DFT results

According to PBE, rock-salt BaS (Fm-3m, no. 225) (+2.4% biaxial strain in the (001) plane) has a lowest q = 0 optical phonon frequency ν_opt (minus sign if imaginary) of 106.7 cm⁻¹.